Calculations on a Ba-site vacancy (V<sub>Ba</sub>) in Ba<sub>4</sub>AgAuO<sub>6</sub> (Cmcm) (site 8e at 0.35 0 0) with DFT-HSE06 (remark: further charges may be stable) yield a (−/2−) charge transition level above the VBM of 0.43 eV and a (−/2−) charge transition level below the CBM of 2.63 eV.